Computed values

DFT-r2SCAN run on MgZr4N5 (I4/m) finished: spread of SC gap Δ(k) over the FS, r2SCAN = 68 %, clean-limit coherence length (r2SCAN) = 300 nm, London magnetic penetration depth of the defect-free crystal from r2SCAN = 41 nm, λ_ep⟨(ħω)²⟩ with the r²SCAN functional = 907 meV², logarithmic average phonon frequency ω_log in r2SCAN = 33.7 meV